Calculated properties

BLYP+D3 run on InAl4As3Sb2 (space group Cm, #8), (0 1 0) face, thickness t = 8.4 Å finished: calculated smallest direct gap = 1.421 eV
DFT-PBEsol run on MnSnF6 (space group P-1, #2) (remark: not the ground state) finished: calculated band gap = 0.91 eV
hybrid DFT (HSE06) run on Ta3NbMoS10 (space group R3m) finished: calculated least direct gap = 0.19 eV
r²SCAN+U shifted to the HSE06 gap run on BaCoTaO5 (space group C2/c, #15) finished: refractive index at long wavelengths = 2.10, electronic permittivity = 4.42, refractive index at 589 nm = 2.21, birefringence at long wavelengths = 0.115, birefringence at 589 nm = 0.167, Abbe number = 11